Computed values

cobalt uranium oxide CoUO4 (space group No. 74) by r2SCAN+U → unit cell volume 296.2 Å³, number of formula units Z 4